Computed values

| formula | symmetry | theory | remark | result |
|---|---|---|---|---|
| monoclinic Lu$_2$TiO$_5$ | C2/m | r2SCAN | - | total magnetic moment per formula unit 0.00 μB |
| Pb2VO4 | P42/mbc | r2SCAN | - | net moment 1.00 μB/formula unit |
| orthorhombic Ca$_2$HfTe$_4$ | Cmmm | r2SCAN+rVV10 | - | total magnetic moment 0.00 μB/formula unit |
| tetragonal YbMn$_2$Ga$_2$ | I4/mmm | PBEsol | not the ground state; 4f moments left out | total spin moment 4.92 μB per formula unit |
| hexagonal NdNiSb | P6$_3$/mmc | r2SCAN | 4f moments left out | net magnetic moment 0.00 μB per formula unit |
| tetragonal GdScCu$_2$O$_2$Te$_2$ | P4mm | PBEsol | another spin order may be lower | total spin moment per formula unit 7.00 μB |
| tetragonal WMn$_2$Ni$_9$ | P4/mmm | r2SCAN | - | total magnetic moment per formula unit 0.00 μB |
| orthorhombic potassium metatitanate (K$_2$TiO$_3$) | Cmcm | r2SCAN | - | net magnetic moment 0.00 μB/formula unit |
| TiV4S8 | P63/mmc | r2SCAN | - | magnetic moment 0.25 μB/formula unit |
| rhombohedral NiMn$_2$F$_6$ | R3 | r2SCAN+U | - | magnetic moment per formula unit 8.00 μB |
| tetragonal K$_6$BaS$_4$ | P4$_2$/nmc | r2SCAN | - | net magnetic moment 0.00 μB per formula unit |
| orthorhombic YCo$_2$Zn | Pmma | PBEsol+SOC | another spin order may be lower | total magnetic moment per formula unit 2.48 μB |
| orthorhombic Mg$_3$V$_5$O$_8$ | C222 | r2SCAN+U | - | magnetic moment 3.00 μB/formula unit |
| wurtzite manganese monoxide | - | r2SCAN+U | - | magnetic moment 0.00 μB per formula unit |
| orthorhombic MnSnBi | Fmmm | PBE | another spin order may be lower | total magnetic moment 3.07 μB per formula unit |
| rhombohedral KHf$_2$TiN$_4$ | R$\bar{3}$m | r2SCAN | - | total magnetic moment 0.00 μB/formula unit |